Ba₃O₅Si (P4̄3m) | r²SCAN (remark: signs depend on the cell's orientation) | linear EO (Pockels) coefficient r41 -4.42 pm/V